## Rb₂W₂O₇ (No. 14)
G₀W₀@HSE06 results
lowest direct QP gap from one-shot GW starting from HSE06: 5.46 eV
minimum direct gap minus fundamental gap (G0W0 on HSE06): 0.64 eV

## Ti₃AlN(100) on As₂Se₃(010)
r2SCAN+rVV10 results
shortest distance across the interface: 2.55 Å
interfacial dipole energy: -1.23 eV

## GeSn₅C₂ (No. 25)
r2SCAN results
min. optical phonon freq. at Γ (imag. as negative): 21.01 cm⁻¹

## LuFe₂B₂ (No. 139)
r2SCAN results
volume-normalised absorption cross-section of a small spherical particle in water over 400–700 nm: 14 μm²/μm³
volume-normalised absorption cross-section of a small spherical particle in water over 700–1350 nm: 5.0 μm²/μm³

## InAl₃Sb₄ (No. 215), 3 GPa
mBEEF results
mean atomic volume: 29.2 A^3/atom

## La₂CuFeO₆ (No. 14)
r2SCAN+U results
Js: 0.30 T

## L-SbOF
r2SCAN+rVV10 results
effective mass of electrons along the crystallographic b axis: 0.62 m₀
electron effective mass along a: 0.76 m₀
electron effective mass along c: 1.7 m₀

## AuZn₂Bi (No. 8), non-spin-polarized
r2SCAN+rVV10 results
ΔEf: -0.12 eV atom⁻¹